First-principles data

crystal & space group & case & method & remark & result \\
\hline
DyCoO$_3$ & Pnma, No. 62 & - & r2SCAN+U & - & mean Bader atomic volume of dysprosium 12.4 Å3; mean Bader atomic volume of cobalt 7.1 Å3; mean Bader atomic volume of oxygen 10.5 Å3 \\
HfGeO$_4$ & Cmmm, No. 65 & -1.2% (100) biaxial strain & DFT-PBEsol & - & energy at which optical absorption first reaches 10 per micrometre 4.923 eV; 589 nm reflectivity 14.55 %; index of refraction n for 589 nm light 2.233; extinction coefficient at 589 nm 0.008; index of refraction n for 193 nm light 2.533; extinction coefficient at 193 nm 1.359 \\
Zn$_2$SnO$_4$ & P4$_1$22, No. 91 & Sn$_\text{i}$ defect & r2SCAN with HSE06 band edges & - & number of unpaired spins in charge state +4 0.00; number of unpaired spins in charge state +3 1; number of unpaired spins in charge state +2 0.00 \\
SrMoNiP$_2$ & I-4m2, No. 119 & - & DFT-r2SCAN & - & real dielectric function ε$_1$(633 nm) 4.1; ε$_2$ at 633 nm 14 \\
Ga$_3$Al$_3$N$_5$P & Pmm2, No. 25 & uniaxial strain ∥ [010]: -0.5% & DFT-PBEsol & - & DOS within ~0.4 eV of E$_F$ 0.054 states/eV per atom; energy relative to the unstrained structure 0.178 meV atom⁻¹; applied uniaxial stress (σ > 0 for tension) -1.011 GPa \\
HfZr$_2$S$_4$Se$_2$ & P-3m1, No. 164 & - & DFT (LDA) & - & calculated lowest direct bandgap 1.084 eV \\
BaCrO$_4$ & P2$_1$/c, No. 14 & - & DFT-r2SCAN & - & stiffness coefficient c$_{11}$ 126 GPa; stiffness coefficient c$_{12}$ 27.8 GPa; stiffness coefficient c$_{13}$ 28.6 GPa; stiffness coefficient c$_{22}$ 102 GPa; stiffness coefficient c$_{23}$ 31.1 GPa; stiffness coefficient c$_{33}$ 89.1 GPa \\
SrPbHg$_6$Ti$_8$O$_{24}$ & R-3, No. 148 & - & DD-r2SCANH with spin-orbit coupling & - & calculated energy band gap 3.5 eV \\
BaSr2O3 & P-3m1 & - & DFT-r2SCAN & - & volumetric mass density 5.40 g/cm^3; decomposition energy (negative if stable) 20 meV atom⁻¹; E$_{coh}$ 5.24 eV/atom \\
Ta$_6$PtAl & Pm-3, No. 200 & in the unit cell of V$_6$PtAl & DFT-PBEsol & - & ν (Hill average) 0.350; longitudinal sound velocity v$_l$ (polycrystalline) 6.074 km s⁻¹; transverse sound velocity v$_t$ of the polycrystalline aggregate 2.917 km s⁻¹; Debye characteristic temperature from elastic data 411.3 K \\
Ra3Yb4O9 & R32 & - & DFT-r2SCAN & - & mean Bader atomic volume of radium 28.0 Å3; mean Bader atomic volume of ytterbium 12.4 Å3; mean Bader atomic volume of oxygen 15.0 Å3 \\
D03 Fe$_3$Si & - & neutral Va$_\text{Si}$ defect, under silicon-rich conditions & DFT-r2SCAN & ends as Fe on Si's site beside a vacancy of Fe & unrelaxed defect formation energy 3.33 eV; Δμ$_{tot}$ 3 μ_B \\
In0.9375Ga0.0625P/Zn0.4375Cd0.5625Se on InP(110) & - & - & HSE06 with spin–orbit coupling & - & valence band offset ΔE$_v$ (positive if lower in Zn$_{0.4375}$Cd$_{0.5625}$Se) 0.419 eV; calculated E$_g$(In$_{0.9375}$Ga$_{0.0625}$P) 1.351 eV; calculated E$_g$(Zn$_{0.4375}$Cd$_{0.5625}$Se) 1.684 eV \\
Hf$_2$CuGa$_2$ & C2/m, No. 12 & - & DFT-r2SCAN & - & imaginary part of the interband dielectric function at 0.5 eV 39; imaginary part of the interband dielectric function at 0.75 eV 42; imaginary part of the interband dielectric function at 1 eV 39; imaginary part of the interband dielectric function at 1.25 eV 30; imaginary part of the interband dielectric function at 1.5 eV 23; imaginary part of the interband dielectric function at 2 eV 15 \\
Zr$_3$SbSe$_8$ & R-3m, No. 166 & - & r2SCAN+rVV10 & - & volume-normalised absorption cross-section of a small spherical particle in water over 400–700 nm 13 μm²/μm³; volume-normalised absorption cross-section of a small spherical particle in water over 700–1350 nm 2.3 μm²/μm³ \\
BaCaW$_2$S$_8$ & I-4, No. 82 & - & DFT-HSE06 & - & calculated energy band gap 2.0 eV \\
Co$_2$AgPd & P2$_1$/m, No. 11 & in the unit cell of Co$_2$NiPd & DFT-HSE06 & - & calculated energy band gap 0.0 eV \\
LaScSbTe & R3m, No. 160 & - & MS1 & - & heat of formation -1.3 eV/atom \\
Ir$_4$Rh$_4$Zn$_4$Al$_3$Ga & P-42m, No. 111 & - & PBEsol+DMFT & - & largest screened d-shell local moment in the paramagnetic phase 0.043 μ_B; largest instantaneous d-electron local moment 1.109 μ_B; quasiparticle mass renormalization 1.048 \\
LaYSi$_2$O$_7$ & C2, No. 5 & - & DFT-PBEsol & - & heat of formation -3.3 eV/atom \\
HfSb$_2$ & P4/nmm, No. 129 & - & DFT-r2SCAN & - & resistivity–mean free path product along the worst axis 51.5 ×10⁻¹⁶ Ω m² \\
Ru4Pd2Ni2Si7Ge & Cm & - & GAM & doubtful: it includes the strain energy of another functional's geometry & heat of formation -0.6 eV/atom \\
Na$_2$NdBiS$_4$ & P2/m, No. 10 & - & DFT-r2SCAN & - & minimum bismuth–sulfur bond distance d$_{min}$ 2.83 Å; minimum neodymium–sulfur bond distance d$_{min}$ 2.84 Å; minimum sodium–sulfur bond distance d$_{min}$ 2.94 Å \\
AlSb(110) [F-43m] on a ScPdSb(110) [F-43m] substrate, lattice match 2 & - & - & r2SCAN+rVV10 & - & ideal work of separation (W$_{sep}$) 1.44 J m⁻²; minimum distance across the interface d$_{min}$ 2.45 Å; dipole potential step across the interface 0.287 eV \\